Cs2V5O13 (I4mm) was studied in r2SCAN+U shifted to the HSE06 gap, where its n(0) equals 1.95, its high-frequency dielectric constant equals 3.80, its refractive index at a wavelength of 589 nm equals 2.08, its Δn (long-wavelength limit) equals 0.074, its Δn(589 nm) equals 0.005 and its direct absorption onset at α = 1 μm⁻¹ equals 2.62 eV.

Fr2LiEuAt6 (Fm-3m) was studied in r2SCAN+rVV10, where its density of states at the Fermi level equals 0.76 per eV per atom.